Calculated properties

When Ca₆Pd₅ in No. 71 is calculated with DFT-r2SCAN, the formation energy is -0.62 eV/atom. When TiSnS₃ in No. 62 is calculated with r²SCAN + spin-orbit coupling (remark: The undoped crystal's own electrons and holes change the coefficient by 10 μV/K or more up to 10¹⁹ per cm³ at 600 K and up to 10²⁰ at 900 K, and the second set's often at heavier doping and lower temperature too. Those values hang on the gap, and on giving electrons and holes the same relaxation time. r2SCAN usually makes a gap too narrow. HSE06 gives these bands a gap of 0.82 eV), the undoped conductivity over relaxation time (300 K) is 0.0021 ×10¹⁸ per Ω m s, the undoped conductivity over relaxation time (600 K) is 0.22 ×10¹⁸ per Ω m s and the undoped conductivity over relaxation time (900 K) is 1.2 ×10¹⁸ per Ω m s. We ran r²SCAN+rVV10 on C₁₈H₁₈N₄O₈S₂Zn in No. 2 and found that its shear modulus is 10.8 GPa, its Young's modulus is 28.6 GPa, its Poisson ratio is 0.32, its density is 1.89 g/cm³, its hydrostatic bulk modulus is 19.9 GPa and its universal anisotropy index is 6.2. When Sc₄HfAl₃ in No. 123 is calculated with DFT-r2SCAN, the states at the Fermi level per eV per atom of its element (Sc 3d) is 0.65, the states at the Fermi level per eV per atom of its element (Hf 5d) is 1.02 and the states at the Fermi level per eV per atom of its element (Al 3p) is 0.18.